First-principles data

According to r2SCAN shifted to the HSE06 gap, W2NaCs3O8 (#164) has a refractive index at 589 nm (across c) of 1.76 and a refractive index at 589 nm (along c) of 1.79.
At the r2SCAN+rVV10 with HSE06 band edges level, a Mg-for-Pr substitution (Mg_Pr) in PrOBr (#129) (remark: 4f levels left out) shows a transition level above valence band (0/-1) of 0.71 eV and a transition level below conduction band (0/-1) of 4.81 eV.
According to r2SCAN, the 193Ir Mössbauer parameters of InIr2Mg4Ge (#187) has a mean isomer shift against Ir metal of 0.25 mm/s.
At the HSE06 level, K2Li2PuS4 (C2/m) shows a theoretical least direct gap of 2.08 eV.
According to HSE06, the Ca-F pair (Ca_Ga–F_i) in wurtzite GaN (#186) (remark: Ca_Ga–F_i(+1) can rearrange into a lower defect; Ca_Ga–F_i(0) can rearrange into a lower defect; Ca_Ga–F_i can rearrange into a lower defect) has a transition level above valence band (+1/0) of 0.33 eV and a transition level below conduction band (+1/0) of 2.87 eV.
At the r2SCAN level, an Ir-for-Pt substitution (Ir_Pt) (next to 3 Hf, 1 In and 8 Pt) in InPt4Hf (#11) (1 in 16) shows a lattice constant a of 3.999 Å, a lattice constant b of 5.584 Å, a lattice constant c of 9.643 Å, a mean distance from the doped site to its 12 nearest neighbours of 2.814 Å and a change in volume per atom of -0.250 %.
According to mBEEF, W3NbSe6Te2 (#187) (-0.8% uniaxial strain along [1-100]) has a density of states within about 0.4 eV of the Fermi level of 0.243 states/eV per atom.
At the HSE06 level, Se on P's site in RuSi4P4 (P1) (site 1a at 0.34 0.23 0.76) shows a transition level above valence band (+1/-1) of 1.87 eV and a transition level below conduction band (+1/-1) of 0.37 eV.
At the r2SCAN level, Sn2AsS (R-3m) (-2.4% uniaxial strain along [11-20]) (remark: doubtful) shows an energy relative to the unstrained cell of 2.009 meV/atom.
According to r2SCAN, Bi2CuPd9 (#123) has an electrons per atom (filled shells, Pd 4d) of 9.4, a band centre from the Fermi level (filled shells, Pd 4d) of -2.56 eV, an electrons per atom (filled shells, Cu 3d) of 9.8, a band centre from the Fermi level (filled shells, Cu 3d) of -1.83 eV, an electrons per atom (filled shells, Bi 6s) of 1.7 and a band centre from the Fermi level (filled shells, Bi 6s) of -11.17 eV.
At the HSE06 with spin–orbit coupling level, n-type carriers in AlTeO3F (#14) shows a Seebeck coefficient at 300 K (doping 1e+18 per cm³) of -650 μV/K, a Seebeck coefficient at 300 K (doping 1e+19 per cm³) of -453 μV/K, a Seebeck coefficient at 300 K (doping 1e+20 per cm³) of -261 μV/K and a Seebeck coefficient at 300 K (doping 1e+21 per cm³) of -109 μV/K.
According to r2SCAN, a Mn-for-Ru substitution (Mn_Ru) (site 2 of 2) in six-layer hexagonal RuBaO3 (1 in 6) has a largest spin moment on one atom of 2.551 μB.
At the r2SCAN level, KCuZrF7 (Cmcm) shows an electron density of states mass of 13 m_e, an effective density of conduction states at 300 K of 1.2e+21 per cm³, a distance to the next conduction band of its spin of 0.00 eV, a hole density of states mass of 21 m_e, an effective density of valence states at 300 K of 2.5e+21 per cm³ and a distance to the next valence band of its spin of 0.00 eV.
At the r2SCAN level, MoTa2Hf (#71) shows a plasma frequency of 5.67 eV, a rms Fermi velocity of 4.91 ×10⁵ m/s, a resistivity times mean free path of 7.79 ×10⁻¹⁶ Ω m², a lowest plasma frequency of 4.78 eV, a highest plasma frequency of 6.80 eV and a resistivity times mean free path along best axis of 5.28 ×10⁻¹⁶ Ω m².
At the r2SCAN level, ZnIrRhNb (#216) shows a states at the Fermi level of 0.62 per eV per atom.
According to PBEsol, TiRu2 (Cmmm) has a lowest optical phonon at the zone centre (negative if imaginary) of 105.3 cm⁻¹.
According to r2SCAN, PdYbF6 (#148) has a volume of 14.8 Å³/atom.
According to r2SCAN, Ni8Mg2YSr (#160) has a magnetisation of 0.13 T and a spin polarisation at Fermi level of -67 %.
At the r2SCAN+rVV10 level, LaPd3(110) (Pm-3m) deposited on ZnS(110) (F-43m) shows a shortest distance across of 2.34 Å and an interface dipole of -0.727 eV.
According to r2SCAN, Al5Ag5Ba2 (#38) has a states at the Fermi level per eV per atom of its element (Ba 5d) of 0.64, a states at the Fermi level per eV per atom of its element (Ag 4d) of 0.045 and a states at the Fermi level per eV per atom of its element (Al 3p) of 0.34.
At the r2SCAN level, CaYSn2 (Pmc21) shows a plasma frequency of 3.11 eV, a rms Fermi velocity of 4.02 ×10⁵ m/s, a resistivity times mean free path of 22.0 ×10⁻¹⁶ Ω m², a lowest plasma frequency of 2.11 eV, a highest plasma frequency of 4.44 eV and a resistivity times mean free path along best axis of 11.3 ×10⁻¹⁶ Ω m².
According to r2SCAN, Sn7Rh2Y3 (#65) has a theoretical band gap with spin-orbit coupling of 0.00 eV.
At the PBEsol with spin–orbit coupling level, 1T-IrTe2 shows an electron phonon coupling lambda of 0.69, a three lowest branches share of lambda of 62 %, a superconducting temperature of 2.9 K, a superconducting temperature anisotropic of 2.9 K, a superconducting temperature by McMillan's formula of 3.2 K and a superconducting temperature by Allen and Dynes formula of 3.3 K.
According to r2SCAN, crystalline WAlC2/amorphous HfO2, with 4.5 interfacial O atoms per nm² (remark: a learned potential made the glass; this method failed its lab check) has an effective work function of 4.006 eV.